| Compound | Symmetry | Functional | Result |
|---|---|---|---|
| CaPrAlO4 | Cmcm | DFT-r2SCAN | volume of the conventional unit cell (Z = 4) 332.1 Å³; volume per atom 11.86 Å³ |
| CuAlSnS4 | Imma | r2SCAN+rVV10 | volume of the conventional unit cell (Z = 4) 525.6 Å³; volume per atom 18.77 Å³ |
| 4H-SiC | P63mc | DFT-PBE | volume of the conventional unit cell 83.98 Å³; number of atoms in the cell 8 |
| Ni₅Cu₃Al₄ | #156 | EAM (force field) | volume of the conventional unit cell (Z = 1) 155.7 Å³ |
| Pt₂NiAl | #123 | r2SCAN+rVV10 | volume of the conventional unit cell 53.47 Å³; number of formula units Z 1 |
| Ca3ScAlSb4 | Pnnm | DFT-r2SCAN | volume of the conventional unit cell 1043 Å³; number of formula units Z 4 |
| Al₂C | #141 | DFT-r2SCAN | volume of the conventional unit cell 145.1 Å³; number of atoms in the cell 12 |
| CdZnO₂ | #166 | DFT-PBE | volume of the conventional unit cell (hexagonal axes) 142.5 Å³; number of formula units Z 3 |
| PtBr₂ | #205 | DFT-HSE06 | volume of the conventional unit cell 268.2 Å³; number of formula units Z 4 |
| NaIn2I3 | Immm | DFT (LDA) | volume of the conventional unit cell (Z = 2) 430.0 Å³ |
| ZrS | #129 | DFT-PBEsol | volume of the conventional unit cell (4 atoms) 69.24 Å³; volume per atom 17.31 Å³ |
| LiCdBS₃ | #9 | r2SCAN+rVV10 | volume of the conventional unit cell (24 atoms) 474.0 Å³; volume per atom 19.75 Å³ |